First-principles data

Calculations on Tc(0001) deposited on InSe(0001) (P-6m2) with r2SCAN+rVV10 (remark: this method failed a lab check: work of separation) yield a work of separation per unit area of 1.13 J/m2.
Calculations on TiHf3N4 in Cmmm, #65 (double counting: fixed, bands: pbesol, kelvin: 600) with PBEsol+DMFT at 600 K with a fixed double counting, paramagnetic yield a DMFT bandgap E_g in the PM phase of 0.0 eV, a DMFT mass renormalization of 1.18, an electronic specific heat coefficient γ per formula unit from dynamical mean-field theory of 8.3 mJ/(mol K²), a largest long-time local moment (z component, paramagnetic DMFT) of 0.24 Bohr magnetons and a largest equal-time local moment along one axis in DMFT of 1.512 Bohr magnetons.
Calculations on Cu3V in Pm-3m, #221 with SCAN yield a net magnetization of 0.83 μ_B/atom.
With DFT-r2SCAN, we obtain for the Ca 2p XPS peak of SnZn2Ca5 in I4/mcm, #140 (reference: calcium, in space group 225) an E_B referred to the Fermi level of 345.69 eV, a core-level binding energy shift of -0.51 eV, an initial-state term of the binding energy shift ΔE_B of -0.46 eV and a screening contribution to ΔE_B of -0.05 eV.
With r2SCAN+rVV10, we obtain for Y8GeP3Te4 in R-3m, #166 an electronic density of states at the Fermi level N(E_F) of 0.34 per eV per atom.
Calculations on a chlorine-for-oxygen substitution (ClO) in NbOF3 in Cmcm, #63 (in the growth that favours it most) with r2SCAN+rVV10 with HSE06 band edges (remark: further charges may be stable) yield a defect formation energy at the valence band maximum (q = +1) of -2.27 eV.
With r2SCAN + spin-orbit coupling, we obtain for ZnMgSi2P4 in I-4, #82 an intrinsic thermopower at 900 K of -338 uV/K.
Calculations on AlHg2CuTe4 in I-4, #82 (temperature: 300) with Boltzmann equation in r2SCAN+rVV10 yield a Tr(κ_L)/3 at 300 K from DFT (r2SCAN) and the Boltzmann transport equation of 1.14 W m⁻¹ K⁻¹, a lattice contribution to the thermal conductivity along the least conducting axis at 300 K, calculated by solving the BTE with the r²SCAN functional of 1.10 W m⁻¹ K⁻¹, a max-to-min anisotropy ratio of the phonon thermal conductivity at 300 K from r²SCAN BTE calculations of 1.09, a mean relative spectral width of the phonon modes at 300 K from Boltzmann transport theory at the r²SCAN level of 4.27 % and a ratio of coherence conductivity κ_c to total lattice thermal conductivity κ_L at 300 K (BTE with the r2SCAN functional) of 6.07 %.